DFT results

cubic Ba₂ZnSeO₆ (Fm3̄m) | r²SCAN | unit cell volume: 507.9 Å³ | number of atoms in the cell: 40
rhombohedral Sr₈NbRuO₁₂ (R3̄) | MACE-MPA-0 (machine-learned potential) | unit cell volume (hexagonal axes, 66 atoms): 1029 Å³ | volume per atom: 15.59 Å³
orthorhombic Ba₂BiTaO₆ (Pmm2) | GGA-PBEsol | unit cell volume: 173.7 Å³ | number of atoms in the cell: 10 | volume per atom: 17.37 Å³
rhombohedral AcOH (R3̄m) | GGA-PBEsol | unit cell volume (hexagonal axes): 309.5 Å³ | number of formula units Z: 6
ZrVSn (P4/nmm) | DFT-LDA | unit cell volume (6 atoms): 111.1 Å³
hexagonal W₄SeS₇ (P6₃mc) | r²SCAN | unit cell volume: 467.0 Å³ | number of formula units Z: 2
Y3Au3Al8 (C2/m) | r²SCAN | unit cell volume (28 atoms): 531.7 Å³ | volume per atom: 18.99 Å³
hexagonal LaHSe (P6̄m2) | r²SCANh | unit cell volume (Z = 1): 59.82 Å³
SrMg2Bi2 (P-3m1) | r²SCAN | unit cell volume (Z = 1): 160.0 Å³
trigonal Mg₂Ga₂S₅ (P3̄m1) | r²SCAN+rVV10 | unit cell volume (9 atoms): 179.5 Å³ | volume per atom: 19.94 Å³
anatase hafnium oxide | AM05 | unit cell volume: 167.7 Å³ | number of atoms in the cell: 12 | volume per atom: 13.98 Å³
rhombohedral Ag₂MgHgF₆ (R3̄) | r²SCAN+SOC | unit cell volume (hexagonal axes): 409.1 Å³ | number of formula units Z: 3 | volume per atom: 13.64 Å³
tetragonal Mg₂SeS (P4/mmm) | r²SCAN+rVV10 | unit cell volume (4 atoms): 75.30 Å³
Hf3Nb3Al6C10 (P-3m1) | PET-OMat-S (machine-learned potential) | unit cell volume (22 atoms): 257.5 Å³
tetragonal CoPdPt₂Ni₄Ge₂Si₂ (I4mm) | HSEsol | unit cell volume: 293.6 Å³ | number of formula units Z: 2
monoclinic Ba₂BiNbO₆ (C2/m) | HSE | unit cell volume (20 atoms): 312.4 Å³ | volume per atom: 15.62 Å³
monoclinic InAlO₃ (C2/m) | DFT-LDA | unit cell volume: 212.5 Å³ | number of formula units Z: 4
monoclinic WTi₅ (C2/m) | PET-OMat-S (machine-learned potential) | unit cell volume: 203.0 Å³ | number of atoms in the cell: 12
hcp platinum | optB86b-vdW | unit cell volume (2 atoms): 31.00 Å³
triclinic Cs₂ZrBr₃Cl₃ (P1) | r²SCAN+rVV10 | unit cell volume: 291.2 Å³ | number of atoms in the cell: 9
rhombohedral ZrSn₃Se₈ (R3̄m) | DFT-LDA | unit cell volume (hexagonal axes): 894.2 Å³ | number of formula units Z: 3
orthorhombic BiCuTiO₄ (Cmme) | r²SCAN+rVV10 | unit cell volume: 363.7 Å³ | number of formula units Z: 4
monoclinic ScCO₃(OH) (C2/m) | r²SCAN+D4 | unit cell volume: 345.8 Å³ | number of atoms in the cell: 28
orthorhombic Zn₂Sn₂SSe₂Te (Pmm2) | PET-MAD-S 1.6 (machine-learned potential) | unit cell volume: 188.8 Å³ | number of atoms in the cell: 8